Computed values

CuCoCrO4 (P4122, No. 91) / r²SCAN+U / constant-volume heat capacity at 50 K 13.3 J/(mol K) / constant-volume heat capacity at 100 K 39.2 J/(mol K) / constant-volume heat capacity at 200 K 91.7 J/(mol K) / constant-volume heat capacity at 298 K 125.3 J/(mol K) / constant-volume heat capacity at 600 K 159.6 J/(mol K) / constant-volume heat capacity at 1000 K 168.7 J/(mol K)
K2PtH4 (P42/mnm, No. 136) / r2SCAN / vibrational contribution to the entropy at 50 K 28.0 J/(mol K) / vibrational contribution to the entropy at 100 K 65.8 J/(mol K) / vibrational contribution to the entropy at 200 K 119.0 J/(mol K) / vibrational contribution to the entropy at 298 K 156.8 J/(mol K) / vibrational contribution to the entropy at 600 K 239.4 J/(mol K) / vibrational contribution to the entropy at 1000 K 313.6 J/(mol K)